crystal	space group	theory	result
Ag$_2$CuAsS$_4$	I$\bar{4}$, tetragonal	r2SCAN + spin-orbit coupling	valence spin splitting 6 meV; valence spin splitting coefficient α 0.25 eV Å; conduction spin splitting 0.00 meV
Cs-K-Cd-Pb compound Cs$_3$KCd$_2$Pb$_2$	Pm, monoclinic	r2SCAN + spin-orbit coupling	valence spin splitting 49 meV; conduction spin splitting 43 meV; conduction spin splitting coefficient α 0.66 eV Å
C24H32CdN4O14S2	P-1	r2SCAN + spin-orbit coupling	valence spin splitting 0.00 meV; valence spin splitting coefficient α 0.00 eV Å; conduction spin splitting 0.00 meV; conduction spin splitting coefficient α 0.00 eV Å
Ba2ZnS3	Pnma	r2SCAN + spin-orbit coupling	valence spin splitting 0.00 meV; valence spin splitting coefficient α 0.00 eV Å; conduction spin splitting 0.00 meV; conduction spin splitting coefficient α 0.00 eV Å
C$_{20}$H$_{26}$N$_4$O$_6$	P$\bar{1}$, triclinic	r2SCAN + spin-orbit coupling	valence spin splitting 0.00 meV; valence spin splitting coefficient α 0.00 eV Å; conduction spin splitting 0.00 meV; conduction spin splitting coefficient α 0.00 eV Å
potassium cadmium telluride K$_2$Cd$_3$Te$_4$	Pnma, orthorhombic	r2SCAN + spin-orbit coupling	valence spin splitting 0.00 meV; valence spin splitting coefficient α 0.00 eV Å; conduction spin splitting 0.00 meV; conduction spin splitting coefficient α 0.00 eV Å
Cs₂CuK₂RbSb₂	#166	r2SCAN + spin-orbit coupling	valence spin splitting 0.00 meV; valence spin splitting coefficient α 0.00 eV Å; conduction spin splitting 0.00 meV; conduction spin splitting coefficient α 0.00 eV Å
C$_{10}$H$_7$O$_5$W	P$\bar{1}$, triclinic	r2SCAN + spin-orbit coupling	valence spin splitting 0.00 meV; valence spin splitting coefficient α 0.00 eV Å; conduction spin splitting 0.00 meV; conduction spin splitting coefficient α 0.00 eV Å
SrCd3(CO3)4	R32	r2SCAN + spin-orbit coupling	valence spin splitting 0.00 meV; conduction spin splitting 0.00 meV
BaHgSbH	P3m1	r2SCAN + spin-orbit coupling	valence spin splitting 0.00 meV; valence spin splitting coefficient α 0.14 eV Å; conduction spin splitting 9 meV; conduction spin splitting coefficient α 1.7 eV Å
langbeinite-type Rb$_2$Ca$_2$(SO$_4$)$_3$	-	r2SCAN + spin-orbit coupling	valence spin splitting 4 meV; conduction spin splitting 0.00 meV
RbCl2F7	P-1	r2SCAN + spin-orbit coupling	valence spin splitting 0.00 meV; valence spin splitting coefficient α 0.00 eV Å; conduction spin splitting 0.00 meV; conduction spin splitting coefficient α 0.00 eV Å
Na2Li2ZrO4	C2/m	r2SCAN + spin-orbit coupling	valence spin splitting 0.00 meV; valence spin splitting coefficient α 0.00 eV Å; conduction spin splitting 0.00 meV; conduction spin splitting coefficient α 0.00 eV Å
cesium rubidium gold phosphide CsRbAuP	P2$_1$/m, monoclinic	r2SCAN + spin-orbit coupling	valence spin splitting 0.00 meV; valence spin splitting coefficient α 0.00 eV Å; conduction spin splitting 0.00 meV; conduction spin splitting coefficient α 0.00 eV Å
antipolar orthorhombic ZrO$_2$	-	r2SCAN + spin-orbit coupling	valence spin splitting 0.00 meV; valence spin splitting coefficient α 0.00 eV Å; conduction spin splitting 0.00 meV; conduction spin splitting coefficient α 0.00 eV Å
RbGeI$_3$	Pnma, orthorhombic	r2SCAN + spin-orbit coupling	valence spin splitting 0.00 meV; valence spin splitting coefficient α 0.00 eV Å; conduction spin splitting 0.00 meV; conduction spin splitting coefficient α 0.00 eV Å
C7H13O8N	P1	r2SCAN + spin-orbit coupling	valence spin splitting 0.00 meV; conduction spin splitting 0.00 meV
C$_{11}$H$_{12}$F$_3$NO$_2$	P2$_1$, monoclinic	r2SCAN + spin-orbit coupling	valence spin splitting 0.00 meV; conduction spin splitting 0.00 meV
C$_4$H$_{10}$N$_8$NiS$_2$	C2/c, monoclinic	r2SCAN + spin-orbit coupling	valence spin splitting 0.00 meV; valence spin splitting coefficient α 0.00 eV Å; conduction spin splitting 0.00 meV; conduction spin splitting coefficient α 0.00 eV Å
cesium cerium indium arsenide Cs$_2$CeIn$_2$As$_4$	C2/m, monoclinic	r2SCAN + spin-orbit coupling	valence spin splitting 0.00 meV; valence spin splitting coefficient α 0.00 eV Å; conduction spin splitting 0.00 meV; conduction spin splitting coefficient α 0.00 eV Å
Hg4SiSe6	Cc	r2SCAN + spin-orbit coupling	valence spin splitting 22 meV; valence spin splitting coefficient α 0.40 eV Å; conduction spin splitting 0.00 meV; conduction spin splitting coefficient α 0.25 eV Å
BaAg2SeS	I4cm	r2SCAN + spin-orbit coupling	valence spin splitting 30 meV; conduction spin splitting 0.00 meV; conduction spin splitting coefficient α 0.18 eV Å
rubidium strontium cadmium bromide RbSrCdBr$_5$	C2/c, monoclinic	r2SCAN + spin-orbit coupling	valence spin splitting 0.00 meV; valence spin splitting coefficient α 0.00 eV Å; conduction spin splitting 0.00 meV; conduction spin splitting coefficient α 0.00 eV Å
CuSe$_2$Cl	P2$_1$/c, monoclinic	r2SCAN + spin-orbit coupling	valence spin splitting 0.00 meV; valence spin splitting coefficient α 0.00 eV Å; conduction spin splitting 0.00 meV; conduction spin splitting coefficient α 0.00 eV Å
lithium niobium oxide LiNbO$_3$	P2$_1$/c, monoclinic	r2SCAN + spin-orbit coupling	valence spin splitting 0.00 meV; valence spin splitting coefficient α 0.00 eV Å; conduction spin splitting 0.00 meV; conduction spin splitting coefficient α 0.00 eV Å
Ca$_2$AlTiSi$_2$O$_9$F	P1, triclinic	r2SCAN + spin-orbit coupling	valence spin splitting 0.00 meV; conduction spin splitting 0.00 meV
SrGaPaO5	C2/c	r2SCAN + spin-orbit coupling	valence spin splitting 0.00 meV; valence spin splitting coefficient α 0.00 eV Å; conduction spin splitting 0.00 meV; conduction spin splitting coefficient α 0.00 eV Å
thallium lead telluride Tl$_4$PbTe$_3$	I4/mcm, tetragonal	r2SCAN + spin-orbit coupling	valence spin splitting 0.00 meV; valence spin splitting coefficient α 0.00 eV Å; conduction spin splitting 0.00 meV; conduction spin splitting coefficient α 0.00 eV Å
C15H9NO3	P21	r2SCAN + spin-orbit coupling	valence spin splitting 0.00 meV; conduction spin splitting 0.00 meV
C15H14O2	P-1	r2SCAN + spin-orbit coupling	valence spin splitting 0.00 meV; valence spin splitting coefficient α 0.00 eV Å; conduction spin splitting 0.00 meV; conduction spin splitting coefficient α 0.00 eV Å
bismuth gallium tin oxide BiGaSnO$_5$	C2/c, monoclinic	r2SCAN + spin-orbit coupling	valence spin splitting 0.00 meV; valence spin splitting coefficient α 0.00 eV Å; conduction spin splitting 0.00 meV; conduction spin splitting coefficient α 0.00 eV Å
C$_4$H$_{10}$Cl$_2$S$_2$Zn	P2$_1$/c, monoclinic	r2SCAN + spin-orbit coupling	valence spin splitting 0.00 meV; valence spin splitting coefficient α 0.00 eV Å; conduction spin splitting 0.00 meV; conduction spin splitting coefficient α 0.00 eV Å